DFT results

Crystal & Space group & Method & Remark & Pugh ratio (K/G) & Longitudinal sound velocity v$_L$ [km/s] & Shear sound velocity [km/s] & Debye-averaged speed of sound [km/s] & Debye temperature (Θ$_D$) [K] & κ$_{min}$ [W m⁻¹ K⁻¹] \\
\hline
Ba$_4$SbS$_2$ & Cmcm, orthorhombic & r²SCAN+rVV10 & - & 1.91 & 3.53 & 1.96 & 2.18 & 193 & 0.36 \\
ZnMg$_3$Y & P2$_1$/m, monoclinic & r2SCAN & metallic, and in good metals electrons carry most of the heat & 1.91 & 4.99 & 2.77 & 3.08 & 323 & 0.72 \\
SnAg$_2$TeS$_2$ & Cmc2$_1$, orthorhombic & r²SCAN+rVV10 & - & 4.46 & 3.49 & 1.45 & 1.64 & 163 & 0.40 \\
Al$_6$Co$_5$Cr & Cmmm, orthorhombic & r2SCAN & metallic, and in good metals electrons carry most of the heat & 1.35 & 7.32 & 4.47 & 4.94 & 645 & 1.7 \\
Ca2BiRhO6 & P21/c & r2SCAN & - & 2.28 & 6.02 & 3.17 & 3.54 & 455 & 1.3 \\
GaInMgSe$_4$ & I$\bar{4}$, tetragonal & r²SCAN+rVV10 & - & 1.92 & 3.66 & 2.03 & 2.26 & 226 & 0.49 \\
Sc5GeTe4 & I4/m & r2SCAN & metallic, and in good metals electrons carry most of the heat & 1.74 & 4.60 & 2.62 & 2.92 & 298 & 0.65 \\
Pd8Te & I4/mmm & r2SCAN & metallic, and in good metals electrons carry most of the heat & 5.60 & 4.26 & 1.62 & 1.83 & 219 & 0.67 \\
K$_3$LaP$_2$O$_8$ & P2$_1$/m, monoclinic & r2SCAN & - & 2.25 & 4.96 & 2.62 & 2.93 & 357 & 0.95 \\
WScN$_3$ & P2$_1$/m, monoclinic & r2SCAN & - & 2.30 & 5.88 & 3.09 & 3.45 & 428 & 1.2 \\
magnesium sulfide & R3m, rhombohedral & r2SCAN & - & 2.84 & 6.53 & 3.19 & 3.59 & 377 & 0.90 \\
Cu$_2$Bi$_2$O$_2$TeS & P4mm, tetragonal & r2SCAN & - & 2.50 & 3.79 & 1.94 & 2.17 & 247 & 0.62 \\
C$_6$H$_6$AgNO$_4$ & P2$_1$/c, monoclinic & r²SCAN+rVV10 & - & 2.69 & 3.93 & 1.96 & 2.20 & 309 & 0.98 \\
Zn$_2$MgS$_3$ & Cmc2$_1$, orthorhombic & r2SCAN & - & 2.49 & 5.70 & 2.92 & 3.27 & 355 & 0.85 \\
Ca3Au2Ge4 & C2/m & r2SCAN & metallic, and in good metals electrons carry most of the heat & 1.98 & 3.99 & 2.19 & 2.44 & 257 & 0.58 \\
AlPtTe$_4$ & C2/m, monoclinic & r²SCAN+rVV10 & metallic, and in good metals electrons carry most of the heat & 2.53 & 3.14 & 1.60 & 1.79 & 180 & 0.40 \\